* MgCd2Zn4Te7 (R3m): HSE06 hybrid DFT volume of the unit cell (hexagonal axes) 1318 Å³, number of formula units Z 3, volume per atom 31.38 Å³
* PdAu7 (Fm-3m): r2SCAN meta-GGA volume of the unit cell 549.5 Å³, number of formula units Z 4
* In5Al2As5Bi2 (R3m): r2SCAN meta-GGA volume of the conventional unit cell (hexagonal axes) 1237 Å³, number of atoms in the cell 42, volume per atom 29.46 Å³
* CsRbH2BrCl3 (C2): PET-OMat-S (machine-learned potential) unit cell volume (16 atoms) 502.3 Å³
* MnNi3Al4 (Cmmm): r2SCAN meta-GGA cell volume V 196.6 Å³, number of atoms in the cell 16
* SnNb2O6 (C2/c): RPBE unit-cell volume 501.5 Å³, number of atoms in the cell 36
* ordered Cd0.5Zn0.5Se (P3m1): PW91 cell volume V 107.5 Å³, number of atoms in the cell 4
* Rh5In6 (Immm): r2SCAN meta-GGA conventional cell volume 387.6 Å³, number of atoms in the cell 22
* BaMgTaN3 (Cmcm): r2SCAN meta-GGA volume of the conventional unit cell 352.1 Å³, number of formula units Z 4
* HfZrCO (P3m1): SevenNet-l3i5 (machine-learned potential) unit cell volume 51.00 Å³, number of atoms in the cell 4
* WIn2PO8 (Cmmm): PET-MAD-S 1.6 (machine-learned potential) unit cell volume 261.2 Å³, number of atoms in the cell 24, volume per atom 10.88 Å³
* Rh2Sn3Pb (Fmm2): r2SCAN meta-GGA cell volume V 487.9 Å³, number of atoms in the cell 24, volume per atom 20.33 Å³
* CdHgSeTe (P3m1): PET-OMAD-S (machine-learned potential) unit cell volume (4 atoms) 125.5 Å³
* ZrIn3 (I4/mmm): r2SCAN meta-GGA cell volume V (Z = 2) 179.3 Å³
* Ti4Ta4SiGe3 (Amm2): r2SCAN meta-GGA unit cell volume 405.7 Å³, number of formula units Z 2, volume per atom 16.91 Å³
* Hf3GaO (Cmcm): SOGGA unit cell volume 315.2 Å³, number of atoms in the cell 20
* CsKRuO4 (C2): r2SCAN meta-GGA cell volume 567.3 Å³, number of formula units Z 4
* CaCuP4O12 (C2/c): r2SCAN meta-GGA cell volume V (72 atoms) 911.5 Å³, volume per atom 12.66 Å³
* FePTe (P21/c): r²SCAN+rVV10 unit-cell volume (12 atoms) 197.0 Å³
* CuNiCrF6 (P321): PBE+U unit-cell volume 321.3 Å³, number of atoms in the cell 27
* PtSe (P4_2/mmc): SCAN unit-cell volume 84.09 Å³, number of atoms in the cell 4, volume per atom 21.02 Å³
* Ca3Ag (P-6m2): BEEF-vdW cell volume 147.9 Å³, number of formula units Z 1
* Rb2KBF6 (Fm-3m): HSE06 hybrid DFT unit-cell volume 594.0 Å³, number of atoms in the cell 40, volume per atom 14.85 Å³
* Sc4GeSe2O (P2/m): DFT (PBEsol) volume of the conventional unit cell 140.8 Å³, number of atoms in the cell 8, volume per atom 17.60 Å³
* Se2MoO9 (P-3m1): PET-OMat-S (machine-learned potential) unit-cell volume 150.7 Å³, number of formula units Z 1
* Hg2Sb3Br (C2/c): r²SCAN+rVV10 unit cell volume 751.2 Å³, number of formula units Z 4
* Ga2Al3P5 (R3m): PET-OMAD-S (machine-learned potential) unit cell volume (hexagonal axes) 609.7 Å³, number of formula units Z 3, volume per atom 20.32 Å³
* MoPt2S5Te (Cm): rev-vdW-DF2 unit cell volume (Z = 2) 374.6 Å³, volume per atom 20.81 Å³
* NiPt (P2): DFT (PBE) unit cell volume 107.9 Å³, number of atoms in the cell 8
* Ca2La2Pd2CuAg (Cm): r2SCAN meta-GGA cell volume V 405.1 Å³, number of atoms in the cell 16, volume per atom 25.32 Å³
* Ta5B3N (P2_1/m): r2SCAN meta-GGA unit-cell volume (18 atoms) 215.1 Å³
* Ag4FeO3 (Cc): PBE+U volume of the unit cell (Z = 4) 485.1 Å³